Simulation summary

tetragonal BaMg2InGa (I4mm, tetragonal) by PBEsol → lowest zone-center optical phonon frequency (negative if imaginary) 78.53 1/cm, phonon-induced electrical resistivity parallel to the basal plane at room temperature 22.72 μΩ-cm, phonon-limited electrical resistivity ρc at room temperature 14.19 μΩ-cm, λep 0.331, electron mean free path (EMFP) at room temperature 9.613 nm
trigonal Pt2InSe3 (P-3m1, trigonal) by r²SCAN+rVV10 → r2SCAN BTE mean free path Λ50 at 50% thermal conductivity accumulation at room temperature 26.6 nm, four-phonon contribution to the total scattering rate of heat-carrying phonons at room temperature (BTE, r2SCAN) 6.5 %
triclinic BiNbO4 (P-1, triclinic), mobile electrons by r²SCAN with spin–orbit coupling → Seebeck coefficient at 900 K and a carrier concentration of 1e+18 cm⁻³ -803 μV K⁻¹, Seebeck coefficient at 900 K and a carrier concentration of 1e+19 cm⁻³ -605 μV K⁻¹, Seebeck coefficient at 900 K and a carrier concentration of 1e+20 cm⁻³ -406 μV K⁻¹, Seebeck coefficient at 900 K and a carrier concentration of 1e+21 cm⁻³ -208 μV K⁻¹
orthorhombic Y3Pt4Si4 (Immm, orthorhombic) by r2SCAN → interband contribution to ε2 at 3 eV 14, interband contribution to ε2 at 5 eV 9.5
orthorhombic MnIn2TeO8 (Cmmm, orthorhombic) by r²SCAN+U → spacing between the uppermost valence band and the next one of like spin 0.22 eV
RhZnSn (P4/nmm) by r2SCAN → width of the energy range where the principal components of Re ε differ in sign 0.00 eV, mean ε2 over 800–2500 nm (interband only, no Drude term) 28
Ba2EuNpO6 (P-1) by r²SCAN+U → plasma frequency 0.30 eV, root-mean-square Fermi velocity 0.27 ×10⁵ m/s, ρ0 × λ 158 ×10⁻¹⁶ Ω m², lowest free-carrier plasma energy 0.13 eV, Drude plasma energy (maximum over directions) 0.38 eV, electrical resistivity times electron mean free path (ρ·λ) for transport along the best axis 99.4 ×10⁻¹⁶ Ω m²
triclinic C4H10BClN2O (P-1, triclinic) by r²SCAN+rVV10 → effective mass of electrons 1.90 mₑ